Computed values

Crystal, Space group, Case, Method, Remark, Result
Hf4PdC3, #194, "temperature: 300, grain: 20", r2SCAN+rVV10, "without scattering by electrons; metallic, and in good metals electrons carry most of the heat; the lattice part leaves out scattering by electrons, so may be too high", "lattice thermal conductivity along the most conductive direction at 300 K (BTE, r2SCAN) 9.71 W/(m K); lattice contribution to the thermal conductivity at 300 K (directional average, single isotope per element, r2SCAN + BTE) 7.98 W/(m K); κL along a at 300 K (BTE, r2SCAN) 9.71 W/(m K); lattice thermal cond. κ_latt ∥ b (T = 300 K, r2SCAN, Boltzmann eq.) 9.71 W/(m K); c-axis phonon thermal conductivity κph at T = 300 K (Boltzmann transport equation, r²SCAN meta-GGA) 3.72 W/(m K)"
Nb12MoO33, P1, -, HSE06, -, clamped-ion dielectric permittivity ε(∞) 4.70; refractive index 2.17; birefringence Δn 0.043; below-gap reflectance 0.136; clamped-ion polarisability 84.1 Å³ per formula unit
AuPS4, P-1, -, HSE06 + SOC, -, ratio of electrical conductivity to relaxation time at 900 K without doping 4.7e-05 ×10¹⁸ per Ω m s
Ta28.57O71.43 glass, -, "P-for-O substitution, average over sites", HSE06, this method failed its lab check; a learned potential made the glass, (+/0) charge transition level above the VBM 3.68 eV; (+/0) charge transition level below the CBM 1.21 eV; (0/−) charge transition level above the VBM 3.29 eV; (0/−) charge transition level below the CBM 1.60 eV; (+/−) charge transition level above the VBM 3.48 eV; (+/−) charge transition level below the CBM 1.40 eV
C14H20CuN4O12Zn, #2, "(-111) face, H termination above H, O, H2O2, H and C2H, from the bulk band edges", HSE06, -, E_vac − E_CBM 3.1 eV
NiIrZn2, P4/mmm, -, r²SCAN, -, "absorption cross section per particle volume (C_abs/V) for a small sphere immersed in water, 400 to 700 nm 18 μm²/μm³; absorption cross section per particle volume (C_abs/V) for a small sphere immersed in water, 700 to 1350 nm 5.4 μm²/μm³"
CuRu2OI6, #7, -, r2SCAN+rVV10, -, density 6.00 g cm⁻³; formation energy with respect to competing phases 62 meV per atom; E_coh per atom 3.17 eV atom⁻¹; N(EF) 0.44 per eV per atom
Zr8Sn3Ge, #107, -, PET-OMat-S (machine-learned potential), -, volume 22 Å^3/atom
Mg11Ni4Sn9, Cmmm, -, r²SCAN, -, volume 20 Å^3/atom
L12 Cu3Al, -, -, r²SCAN, -, bare Drude plasma energy 9.02 eV; LSPR quality factor −ε′/ε″ (λ = 633 nm) 5.2; solar absorptance at zero transmittance 21 %; T_vis of a 10 nm film 54 %; mean interband ε″ (800–2500 nm) 3.3
Ca3Ni7In2, #166, -, r²SCAN, -, occupation n_3d per Ni atom 9.0; DOS-weighted average of E − EF over occupied Ni 3d states -1.54 eV; occupation n_5s per In atom 1.3; DOS-weighted average of E − EF over occupied In 5s states -6.24 eV; occupation n_5p per In atom 2.6; DOS-weighted average of E − EF over occupied In 5p states -3.44 eV
CuGaCr4Te8, F-43m, -, r2SCAN+rVV10, -, magnitude of the Cr spin magnetic moment with spin-orbit coupling 3.11 μB; total spin mag. moment incl. SO coupling 11.87 μB per formula unit
C14H18N2S6, #2, -, r2SCAN+rVV10, -, formation energy from the elements 0.0 eV atom⁻¹
film of fcc Al (110) on tetragonal Nb4O5 (100), -, -, r2SCAN+rVV10, -, ideal work of separation 2.81 J m-2; closest atomic contact across the interface 1.79 Å; work function difference (Al minus Nb4O5) -0.251 eV
Zn3SeS2, #43, -, r2SCAN+rVV10, -, formation energy from the elements -0.9 eV atom⁻¹
CrNb2Te4, #12, -, r²SCAN, -, elastic stiffness C46 0.9 GPa
Si0.62Al0.27Ca0.11O0.933N0.548 glass, -, -, r2SCAN+rVV10, a learned potential made the glass, ion-clamped dielectric constant 3.10; total static dielectric constant 8.02
CuAlTeS, #9, -, r²SCAN, signs depend on the cell's orientation, electro-optical coefficient r13 0.65 pm/V; electro-optical coefficient r11 0.46 pm/V; electro-optical coefficient r21 0.39 pm/V; electro-optical coefficient r33 -0.21 pm/V
Hf6Nb2Mn11, #187, "double counting: fixed, bands: r2scan, kelvin: 600", "r2SCAN+DMFT at 600 K with a fixed double counting, paramagnetic", -, "Eg (DMFT, paramagnetic) 0.0 eV; maximum instantaneous local moment along a single axis (DMFT) 2.29 μB"
HfIr6Ga5, Immm, -, r²SCAN, -, ρλ product along the least favorable axis 30.3 ×10⁻¹⁶ Ω m²
Y2RuGa, #123, -, r²SCAN, -, elastic stiffness C11 161 GPa; elastic stiffness C12 59.5 GPa; elastic stiffness C13 64.8 GPa; elastic stiffness C33 113 GPa; elastic stiffness C44 48.0 GPa; elastic stiffness C66 49.0 GPa
TiAl3-type Pd3In, -, "Re-for-Pd substitution (site 2 of 2), sublattice concentration 1/24", r2SCAN+SOC, -, ΔE_sub 2.8 eV
In2SnSe, #122, -, LDA, -, volume 31 Å^3/atom
NSe, C2/c, -, HSE06+D3(BJ), -, lowest optical phonon frequency at Γ (imaginary shown as negative) 43.61 1/cm
BaAg2In5, #71, -, r²SCAN, -, magnetic moment 0.0 Bohr magnetons per atom
HAsO2, #33, -, r2SCAN+rVV10, -, electron effective mass along c 0.76 mₑ; me* along a 2.8 mₑ; b-axis electron effective mass 3.4 mₑ
TaNbIr2Sn2, #6, -, r²SCAN, -, energy above the ground-state hull 0.0 meV per atom; E_coh per atom 6.50 eV atom⁻¹; density 12.49 g cm⁻³; formation energy with SOC -0.637 eV atom⁻¹
ScGaN2, Pna21, -, r²SCAN, -, donor level depth EC − ED (hydrogenic model) 153.0 meV; hydrogenic donor radius 3.8 Å; static permittivity εs in the screened Coulomb potential of a point charge 12.2
Mg2GaGe, #11, -, r²SCAN, -, PDOS(EF) of gallium 4s orbitals per eV per atom of Ga 0.046; PDOS(EF) of gallium 4p orbitals per eV per atom of Ga 0.30; PDOS(EF) of germanium 4s orbitals per eV per atom of Ge 0.028; PDOS(EF) of germanium 4p orbitals per eV per atom of Ge 0.25
CaIrGa, #62, -, r²SCAN, -, PDOS(EF) of calcium 3d orbitals per eV per atom of Ca 0.23; PDOS(EF) of iridium 5d orbitals per eV per atom of Ir 0.43; PDOS(EF) of gallium 4s orbitals per eV per atom of Ga 0.063; PDOS(EF) of gallium 4p orbitals per eV per atom of Ga 0.41
orthorhombic CaSnO3, -, "Ca antisite on the Sn site, in the growth limit that most favours this defect", r2SCAN with HSE06 band edges, further charges may be stable, defect formation energy at the valence band maximum (q = +2) 3.04 eV; defect formation energy at the valence band maximum (q = +1) 3.81 eV; defect formation energy at the valence band maximum (q = 0) 4.98 eV; defect formation energy at the valence band maximum (q = -1) 5.32 eV; defect formation energy at the valence band maximum (q = -2) 7.04 eV
Sc2S3, #70, "Sc vacancy, 16g site at (0.12, 0.12, 0.38)", r2SCAN with HSE06 band edges, -, (+/−) charge transition level above the VBM 0.78 eV; (+/−) charge transition level below the CBM 1.21 eV; (−/3−) charge transition level above the VBM 0.95 eV; (−/3−) charge transition level below the CBM 1.04 eV